{"formula": "Mg4PtAu", "sg": "R-3m", "xc": "r²SCAN", "Pt 5d PDOS per atom integrated over occupied states": 9.6, "mean energy of the filled platinum 5d states measured from the Fermi level [eV]": -3.34, "Au 5d PDOS per atom integrated over occupied states": 9.9, "mean energy of the filled gold 5d states measured from the Fermi level [eV]": -5.28}
{"formula": "Ca2Ag3ZnSn4", "sg": "P-4m2", "xc": "r²SCAN", "Ag 4d PDOS per atom integrated over occupied states": 9.8, "mean energy of the filled silver 4d states measured from the Fermi level [eV]": -5.25, "Zn 3d PDOS per atom integrated over occupied states": 10, "mean energy of the filled zinc 3d states measured from the Fermi level [eV]": -7.39, "Sn 5s PDOS per atom integrated over occupied states": 1.6, "mean energy of the filled tin 5s states measured from the Fermi level [eV]": -7.41}